- Ba4CaB3N6 in Im-3m: r2SCAN meta-GGA CIELAB lightness 36, a* 3, yellowness (b*) -8, chroma C* 8